Computed values

Formula & Space group & Functional & Result \\
\hline
W$_{3}$Zr$_{2}$Si$_{4}$ & C2/m, No. 12 & MACE-MPA-0 (machine-learned potential) & unit cell volume (Z = 2) 283.8 Å³ \\
Ti4S5Te3 & P3m1 & r²SCAN+D3(BJ) & unit cell volume 267.7 Å³; number of atoms in the cell 12; volume per atom 22.31 Å³ \\